First-principles data

ScPd$_2$ in Fd-3m, no. 227 by DFT-LDA => unit cell volume 392.4 Å³, number of formula units Z 8, volume per atom 16.35 Å³